DFT results

Ba₃Ti₂GeO₉ (space group P3̄m1) / DFT-r2SCAN / unit cell volume 186.9 Å³ / number of atoms in the cell 15
ZnBeS₂ (space group I4̄2d) / DFT-r2SCAN / unit cell volume 268.8 Å³ / number of formula units Z 4
Zn₅Se₂Te₃ (space group Cm) / DFT-PBEsol / unit cell volume 512.6 Å³ / number of atoms in the cell 20
CaPtCl₆ (space group C2/c) / r2SCAN+rVV10 / unit cell volume (32 atoms) 766.1 Å³